Simulation summary

compound  functional  remark  result
I-42d CuGaTe2(110) on P-4m2 InGaAs2(100) [zincblende (110)]  HSE06  not checked against measurements  valence-band edge of CuGaTe2 above that of InGaAs2 0.22 eV; conduction-band edge of CuGaTe2 above that of InGaAs2 0.84 eV
InGaP2(112) [zincblende (110)]/CuGaSe2(110) junction, fit 2  r2SCAN+rVV10 with HSE06 band edges  not checked against measurements  valence-band edge of InGaP2 above that of CuGaSe2 -0.06 eV; conduction-band edge of InGaP2 above that of CuGaSe2 0.36 eV
GeAsSe(001)/BaS3(001) junction  r2SCAN+rVV10 with HSE06 band edges  -  valence-band edge of GeAsSe above that of BaS3 0.61 eV; conduction-band edge of GeAsSe above that of BaS3 0.44 eV
KLaTe2(10-14)/CdTe(110) junction  r2SCAN+rVV10 with HSE06 band edges  -  valence-band edge of KLaTe2 above that of CdTe -0.306 eV; conduction-band edge of KLaTe2 above that of CdTe 0.362 eV